First-principles data

orthorhombic NiRhCr5V in Pmm2; r²SCAN (remark: doubtful); density of electronic states g(E) within roughly 0.2 eV on either side of the Fermi level 0.966 states/eV per atom; DOS spin polarization near EF -11.76 %; maximum site-projected spin moment 1.634 Bohr magnetons
Ti4Si5Ge3 in Cm; revTPSS (remark: doubtful: it includes the strain energy of another functional's geometry); formation energy from the elements -0.65 eV atom⁻¹
cubic Bi5La3O12 in I-43m, calculated at 300 K; r²SCAN; cubic anharmonic force as a percentage of the harmonic force at classical thermal displacements 16; % of heat-carrying phonon scattering from 4ph processes 6; percentage contribution of tunneling to thermal conductivity 21
NbWMo2 in P4/mmm; r²SCAN; N(EF) with SOC 0.41 per eV per atom
orthorhombic AlMg2B6 in Pbam; r²SCAN; ε″ (interband, 3 eV) 5.6; ε″ (interband, 5 eV) 9.7
rhombohedral ordered InP0.5Sb0.5 in R3m; GGA-PBEsol; C33 98.64 GPa; C44 21.20 GPa; polycrystalline Poisson's ratio ν (Hill average) 0.300; estimated Vickers hardness (empirical correlation) 3.584 GPa; longitudinal sound velocity vl (polycrystalline) 3.953 km s⁻¹; polycrystalline transverse sound velocity 2.112 km s⁻¹
triclinic GaAg9S6 in P1; r2SCAN + spin-orbit coupling (remark: The undoped crystal's own electrons and holes change the coefficient by 10 μV/K or more up to 10¹⁹ per cm³ at 600 K and up to 10²⁰ at 900 K, and the second set's often at heavier doping and lower temperature too. Those values, of which some even have their sign reversed, hang on the gap, and on giving electrons and holes the same relaxation time. r2SCAN usually makes a gap too narrow. HSE06 gives these bands a gap of 0.89 eV); σ/τ in the direction of maximum conductivity at zero doping and T = 300 K 0.0022 ×10¹⁸ per Ω m s; σ/τ in the direction of maximum conductivity at zero doping and T = 600 K 0.20 ×10¹⁸ per Ω m s; σ/τ in the direction of maximum conductivity at zero doping and T = 900 K 1.1 ×10¹⁸ per Ω m s; undoped conductivity-to-relaxation-time ratio in the second most conductive principal direction at 300 K 0.0018 ×10¹⁸ per Ω m s; undoped conductivity-to-relaxation-time ratio in the second most conductive principal direction at 600 K 0.17 ×10¹⁸ per Ω m s; undoped conductivity-to-relaxation-time ratio in the second most conductive principal direction at 900 K 0.93 ×10¹⁸ per Ω m s
ottemannite tin sesquisulfide; r2SCAN+rVV10; Pugh's ductility index (B/G) 1.58; compressional wave velocity 3.47 km s⁻¹; transverse speed of sound 2.03 km s⁻¹; mean sound speed 2.25 km s⁻¹; Debye temperature 233 K; minimal lattice thermal conductivity (k_min) 0.51 W/m·K
monoclinic CuTeSeI in P21/c; r2SCAN+rVV10; total magnetic moment per atom 0.00 μB/atom
Nb5RuIr4 in P4/mmm, 99Ru Mössbauer spectrum; r²SCAN; isomer shift (IS) at the Ru site relative to Ru metal 0.11 mm/s; Ru quadrupole coupling constant 0.62 mm/s; EFG Vzz (Ru) 8.04 ×10²¹ V/m²; Ru quadrupolar asymmetry parameter ηQ 0.00
CuIn in P6/mmm; r2SCAN+rVV10; volume 18.1 A^3/atom
CsUF6 in R-3; r2SCAN+U; U–F nearest-neighbor distance 2.08 Å; Cs–F nearest-neighbor distance 3.10 Å
tetragonal AlHg2CuS4 in I-42m, (0 0 1)-oriented surface; r2SCAN+rVV10; surface ionisation energy 5.17 eV
orthorhombic RuMoNb3 in Cmcm; r²SCAN; reflectance at a wavelength of 450 nm 63 %; reflectance at a wavelength of 550 nm 64 %; reflectance at a wavelength of 633 nm 63 %; reflectance at a wavelength of 650 nm 63 %
monoclinic MnSr2TlCl8 in P2/m; r2SCAN+U+rVV10; Mn–Cl nearest-neighbor distance 2.31 Å; Sr–Cl nearest-neighbor distance 2.85 Å; Tl–Cl nearest-neighbor distance 3.00 Å
monoclinic SnBa3P3 in P21/c, positive charge carriers (holes); HSE06 + spin-orbit coupling; S at carrier concentration 1e+18 cm⁻³ and T = 300 K 496 μV K⁻¹; S at carrier concentration 1e+19 cm⁻³ and T = 300 K 301 μV K⁻¹; S at carrier concentration 1e+20 cm⁻³ and T = 300 K 129 μV K⁻¹